formula	symmetry	system	experiment	functional	result
PaP$_2$O$_6$F$_2$	P$\bar{3}$m1	-	-	r2SCAN+rVV10	saturation magnetisation μ_0M_s 0.077 T
TiCuAu	I4mm	-	-	rev-vdW-DF2	calculated VBM–CBM gap 0.00 eV
Y3RhGe3	C2/m	-	-	r2SCAN meta-GGA	reflectance at 450 nm 44 %; reflectance at 550 nm 43 %; reflectance at 633 nm 41 %; reflectance at 650 nm 41 %
Sn$_3$GeO$_8$	Immm	-2.4% (001) biaxial strain	-	r2SCAN meta-GGA	strong optical absorption onset E$_{onset}$ at 10 μm⁻¹ 4.471 eV; reflectance R at λ = 589 nm 10.88 %; index of refraction n for 589 nm light 1.984; imaginary refractive index (589 nm) 0.000; index of refraction n for 193 nm light 2.202; imaginary refractive index (193 nm) 0.308
TaCo$_3$	P6$_3$/mmc	-	TaCo3 (α, Cu3Au type, Pm-3m): density 12.25 g/cm³ (X-ray density, metastable phase, X-ray diffraction)	r2SCAN meta-GGA	density 12.54 g/cm^3; energy relative to competing phases 20 meV atom⁻¹; cohesive energy 5.62 eV per atom; Fermi-level density of states 0.78 per eV per atom
Y$_2$IrCu	P4/mmm	-	-	r2SCAN meta-GGA	interband imaginary permittivity ε″ at 3 eV 9.7; interband imaginary permittivity ε″ at 5 eV 11
CaSc$_2$Hf$_3$Pt$_4$Sn$_3$Bi$_2$Te	P$\bar{4}$m2	-	-	r2SCAN meta-GGA	density 10.17 g/cm^3; energy relative to competing phases 43 meV atom⁻¹; cohesive energy 5.40 eV per atom; Fermi-level density of states 0.04 per eV per atom
NH$_4$In$_4$Br$_5$	P$\bar{4}$	-	-	r2SCAN+rVV10	E$_{form}$ -0.65 eV per atom
Ti$_2$ZnN	P6$_3$/mmc	-	-	r2SCAN meta-GGA	average phonon frequency of the Ti atoms 275 cm^-1; average phonon frequency of the Zn atoms 122 cm^-1; average phonon frequency of the N atoms 553 cm^-1
Ba$_2$GaTaO$_6$	R$\bar{3}$m	-	-	r2SCAN shifted to the HSE06 gap	ordinary refractive index at 589 nm 2.05; c-axis refractive index at 589 nm 2.07
Mg2B24C	P-4n2	-	-	r2SCAN meta-GGA	longitudinal e$_{max}$ 0.69 C/m²; largest longitudinal piezoelectric charge coefficient 1.7 pC/N; largest shear component of the piezoelectric strain tensor 3.2 pC/N; absolute value of the hydrostatic piezoelectric modulus d$_h$ 0.0 pC/N; largest longitudinal piezoelectric voltage constant 18.2 mV m/N; maximum k_t² 1.1 %
orthorhombic SiP	Cmc2$_1$	-	-	r2SCAN+rVV10	G-modulus 25 GPa; Young's modulus 61 GPa
LiSr$_2$(CN$_2$)Br$_3$	Fd$\bar{3}$m	Br-site vacancy, in the growth environment that most promotes this defect	-	r2SCAN with HSE06 band edges	E$_{form}$ at the VBM (q = +1) -3.21 eV; E$_{form}$ at the VBM (q = 0) 0.81 eV; E$_{form}$ at the VBM (q = -1) 5.36 eV
Ti$_6$Ir$_5$Cu	Immm	-	-	r2SCAN meta-GGA	position of the reflectivity dip 520 nm; dip reflectance 47 %
B2 ZrRu	Pm$\bar{3}$m	-	-	r2SCAN meta-GGA	√⟨u²⟩ per Cartesian component for Zr at 298 K 0.062 Å; √⟨u²⟩ per Cartesian component for Ru at 298 K 0.060 Å
NaNiRuF$_6$	C2/m	-	-	r2SCAN+U	saturation magnetisation μ_0M_s 0.083 T
Y$_2$PdAg$_6$	C2/m	-	-	r2SCAN meta-GGA	lightness (L*) 77; CIELAB a* (+ red, − green) 2; CIELAB b* (+ yellow, − blue) 4; colour coordinate C* (CIELAB) 5
Nb5Si3	I4/mcm	(001) surface, ending in Si over 2 Nb and, on the other side, ending in 2 Nb over NbSi2	-	r2SCAN meta-GGA	average surface energy of the two slab faces 2.76 J/m2; average of the principal surface stresses (mean of both faces, tension positive) 0.8 N/m
CoPdNiSi$_6$	P3m1	-	-	MACE-MPA-0 (machine-learned potential)	polycrystalline shear modulus in the Voigt-Reuss-Hill approximation 43.34 GPa; Hill-averaged Young's modulus 119.7 GPa; elastic stiffness constant C$_{11}$ 220.4 GPa; elastic stiffness constant C$_{12}$ 131.4 GPa; elastic stiffness constant C$_{13}$ 142.7 GPa; elastic stiffness constant C$_{33}$ 241.8 GPa
HfV$_2$SnS$_8$	P2/m	spin-unpolarized	-	SCAN+rVV10	density of states within about 0.4 eV of the Fermi energy 0.613 states/eV per atom
Cd4ZnS4Se	R3m	-	-	SevenNet-0 (machine-learned potential)	polycrystalline shear modulus in the Voigt-Reuss-Hill approximation 13.94 GPa; Hill-averaged Young's modulus 38.43 GPa; elastic stiffness constant C$_{11}$ 76.31 GPa; elastic stiffness constant C$_{12}$ 42.65 GPa; elastic stiffness constant C$_{13}$ 37.59 GPa; elastic stiffness constant C$_{33}$ 84.43 GPa
tetragonal Sr$_2$CaWO$_6$	-	hole-type charge carriers	-	r2SCAN with spin–orbit coupling	Seebeck coefficient S at T = 600 K and doping concentration 1e+18 cm⁻³ 860 uV/K; Seebeck coefficient S at T = 600 K and doping concentration 1e+19 cm⁻³ 662 uV/K; Seebeck coefficient S at T = 600 K and doping concentration 1e+20 cm⁻³ 464 uV/K; Seebeck coefficient S at T = 600 K and doping concentration 1e+21 cm⁻³ 265 uV/K
Ge$_3$Si$_2$C	P3m1	-	-	GFN1-xTB (tight binding)	average volume per atom 19.9 Å3/atom
PtC$_{10}$N$_2$H$_8$Cl$_4$	P$\bar{1}$	-	-	r2SCAN+rVV10 shifted to the HSE06 gap	refractive index n at 41° from [010] (λ = 589 nm) 1.73; principal refractive index at 589 nm (34° from a) 2.01; n (λ = 589 nm, E at 9° to c) 2.09
Sc$_5$Ir$_6$Ga	Immm	-	-	r2SCAN meta-GGA	width of the hyperbolic region 0.00 eV; average imaginary part of the interband relative permittivity (800–2500 nm) 68
RuAsP	Pmn2$_1$	-	-	TPSS	average electron effective mass 0.71 mₑ
LaZnAsSe	R$\bar{3}$m	-	-	HSE06 hybrid DFT	calculated single-layer band gap 1.02 eV
Li3LaI6	C2	-	-	r2SCAN+rVV10 shifted to the HSE06 gap	long-wavelength index of refraction 2.03; high-frequency relative permittivity 4.12; index of refraction n for 589 nm light 2.10; long-wavelength birefringence 0.022; birefringence at 589 nm 0.026; Abbe coefficient 19
Ba$_2$ScSbO$_6$	Fm$\bar{3}$m	hole-type charge carriers	-	HSE06 with spin–orbit coupling	Seebeck coefficient S at T = 900 K and doping concentration 1e+18 cm⁻³ 841 uV/K; Seebeck coefficient S at T = 900 K and doping concentration 1e+19 cm⁻³ 643 uV/K; Seebeck coefficient S at T = 900 K and doping concentration 1e+20 cm⁻³ 445 uV/K; Seebeck coefficient S at T = 900 K and doping concentration 1e+21 cm⁻³ 247 uV/K
LaScAl2O6	R32	-	-	DFT (PBEsol)	average electron effective mass 2.05 mₑ
Ti$_2$Fe$_2$CoIrGa$_2$	P$\bar{4}$m2	-	-	r2SCAN meta-GGA	elastic stiffness C11 374 GPa; elastic stiffness C12 89.1 GPa; elastic stiffness C13 125 GPa; elastic stiffness C33 349 GPa; elastic stiffness C44 142 GPa; elastic stiffness C66 111 GPa
Mg3Mn2Al18	Fd-3m	-	-	r2SCAN meta-GGA	average volume per atom 16.2 Å3/atom